First-principles data

Ag2Al2HTe4 (I222, orthorhombic) (spin polarization neglected) was studied in r²SCAN+rVV10, where its volumetric mass density equals 5.65 g cm⁻³, its energy of cohesion equals 3.10 eV per atom and its total DOS at the Fermi energy equals 0.19 per eV per atom.